r2SCAN meta-GGA gives YNi4Hg in F-43m a unit-cell volume of 339.6 Å³, a number of atoms in the cell of 24 and a volume per atom of 14.15 Å³.
DFT (PBEsol) gives MgNi4Cu in F-43m a unit-cell volume (24 atoms) of 285.1 Å³.
DFT (PBE) gives ordered Hf0.75Ti0.25O2 in I-42m a unit-cell volume of 265.2 Å³ and a number of atoms in the cell of 24.
PET-OMAD-S (machine-learned potential) predicts that CdHgSeTe in P3m1 has a unit-cell volume of 125.9 Å³ and a number of formula units Z of 1.
PET-OMAD-S (machine-learned potential) gives PbZnS2 in Cm a unit-cell volume (8 atoms) of 192.3 Å³ and a volume per atom of 24.04 Å³.
PET-OMAD-S (machine-learned potential) predicts that CuCdGaS3 in Cm has a unit-cell volume (12 atoms) of 242.6 Å³.
r2SCAN meta-GGA predicts that ordered Cd0.2Hg0.4Zn0.4Se in R3m has a unit-cell volume (hexagonal axes) of 797.2 Å³ and a number of atoms in the cell of 30.
r2SCAN meta-GGA predicts that LiSH in Cc has a unit-cell volume (12 atoms) of 187.9 Å³.
PET-MAD-S 1.6 (machine-learned potential) predicts that HfZr3Si8 in P-1 has a unit-cell volume of 397.8 Å³, a number of formula units Z of 2 and a volume per atom of 16.57 Å³.
r2SCAN+U gives K4V2O7 in C2/m a unit-cell volume of 452.9 Å³ and a number of atoms in the cell of 26.
r2SCAN meta-GGA gives L12 VAl3 in Pm-3m a unit-cell volume of 60.28 Å³, a number of atoms in the cell of 4 and a volume per atom of 15.07 Å³.
DFT-LDA gives Cu2CdSiSTe2Se in Cm a unit-cell volume of 371.9 Å³ and a number of formula units Z of 2.
DFT-LDA gives ordered Cd0.6Zn0.4Se0.4Te0.6 in Imm2 a unit-cell volume (20 atoms) of 569.6 Å³.
r2SCAN meta-GGA gives LiSc2O in R-3m a unit-cell volume (hexagonal axes) of 205.0 Å³ and a number of formula units Z of 3.
DFT (PBE) predicts that Pt3Zn3AlPb in Amm2 has a unit-cell volume of 270.3 Å³ and a number of formula units Z of 2.
r2SCAN meta-GGA gives Ta3Mo in P4/mmm a unit-cell volume of 69.32 Å³ and a number of formula units Z of 1.
GFN1-xTB (tight binding) gives AuCu5I6 in P3m1 a unit-cell volume (12 atoms) of 367.5 Å³.
HSE06 hybrid DFT predicts that Y2ScN2 in Cm has a unit-cell volume (20 atoms) of 337.4 Å³.
PET-OMAD-S (machine-learned potential) predicts that Y2AsP in P4/mmm has a unit-cell volume of 91.73 Å³, a number of formula units Z of 1 and a volume per atom of 22.93 Å³.
PET-OMat-S (machine-learned potential) predicts that Ga5Sb4Bi in Cm has a unit-cell volume of 614.7 Å³ and a number of formula units Z of 2.
r2SCAN+U predicts that Li2Al2VO5 in C2/m has a unit-cell volume of 1016 Å³ and a number of formula units Z of 12.
DFT (PBE) predicts that InGaSb2 in R-3m has a unit-cell volume (hexagonal axes) of 320.0 Å³ and a number of formula units Z of 3.
PBE+D3(BJ) gives Hf3Se2S4 in P-1 a unit-cell volume of 202.9 Å³ and a number of formula units Z of 1.
PBEsol+D3(BJ) predicts that MgLaCuP2 in P3m1 has a unit-cell volume (5 atoms) of 97.20 Å³.
DFT (PBE) gives tetragonal CsReO4 in I41/amd a unit-cell volume (24 atoms) of 557.6 Å³.
PET-OMat-S (machine-learned potential) predicts that hexagonal NiSe has a unit-cell volume (Z = 2) of 61.57 Å³.
SevenNet-l3i5 (machine-learned potential) predicts that ordered PbZr0.5Ti0.5O3 in Pmm2 has a unit-cell volume of 144.7 Å³ and a number of atoms in the cell of 10.
DFT (PBEsol) gives V6GeGa in Pm-3 a unit-cell volume of 105.8 Å³ and a number of atoms in the cell of 8.
r2SCAN+SOC gives Y3RuSn3Ge2 in P-62m a unit-cell volume (Z = 1) of 201.8 Å³.
r2SCAN meta-GGA predicts that Ag2GaBSe4 in I-4 has a unit-cell volume (16 atoms) of 351.5 Å³ and a volume per atom of 21.97 Å³.
r2SCAN+rVV10 predicts that CdZnS2 in Pna21 has a unit-cell volume of 352.0 Å³ and a number of formula units Z of 4.
r2SCAN meta-GGA gives VFeB in P-62m a unit-cell volume of 85.41 Å³ and a number of atoms in the cell of 9.